With r²SCAN, we obtain for Os₃UK₂O₁₂ in No. 5 an electronic density of states at the Fermi level N(EF) of 0.35 per eV per atom.

Calculations on InY₆La in No. 123 with r²SCAN yield an electronic density of states at the Fermi level N(EF) of 0.72 per eV per atom.

With r²SCAN, we obtain for In₃AuSc₆ in No. 11 an electronic density of states at the Fermi level N(EF) of 0.55 per eV per atom.

Calculations on Ga₆RuLa₂ in No. 225 with r²SCAN yield an electronic density of states at the Fermi level N(EF) of 0.64 per eV per atom.

With r²SCAN, we obtain for Ga₂Pt₈Cr in No. 12 an electronic density of states at the Fermi level N(EF) of 0.72 per eV per atom.

With r²SCAN, we obtain for BaIn2Sn3 in C2/m an electronic density of states at the Fermi level N(EF) of 0.41 per eV per atom.

Calculations on Rh2AuGa in P4/mmm with r²SCAN yield an electronic density of states at the Fermi level N(EF) of 0.69 per eV per atom.

Calculations on PdY₄Se₂S in No. 10 with r²SCAN yield an electronic density of states at the Fermi level N(EF) of 0.49 per eV per atom.

Calculations on Cr4AlSiC2 in P-6m2 with r²SCAN yield an electronic density of states at the Fermi level N(EF) of 0.43 per eV per atom.

With r²SCAN, we obtain for LaPtGa2Al4 in P4/mmm an electronic density of states at the Fermi level N(EF) of 0.22 per eV per atom.

With r²SCAN, we obtain for ZnCu₄NiMg₂ in No. 123 an electronic density of states at the Fermi level N(EF) of 0.36 per eV per atom.

Calculations on Zn₄Ca₃Ge₄ in No. 71 with r²SCAN yield an electronic density of states at the Fermi level N(EF) of 0.15 per eV per atom.